Computed values

orthorhombic calcium thioaluminate (CaAl$_{2}$S$_{4}$) [No. 62] by r2SCAN+U, at the ground state's structure -> estimated energy of the trivalent cerium 5d state below the bottom of the conduction band 0.94 eV
tetragonal LiBaGaAl$_{2}$N$_{4}$ [No. 84] by r2SCAN+U, at the ground state's structure -> estimated energy of the trivalent cerium 5d state below the bottom of the conduction band 0.47 eV
tetragonal La$_{12}$Sc$_{8}$Al$_{11}$BO$_{48}$ [No. 82] by r2SCAN+U, at the ground state's structure -> estimated energy of the trivalent cerium 5d state below the bottom of the conduction band 0.33 eV
Ba8Sr8Y8Al5Si3O37N3 [P1], site: Y1 by PBEsol, at the ground state's structure -> estimated energy of the trivalent cerium 5d state below the bottom of the conduction band 0.74 eV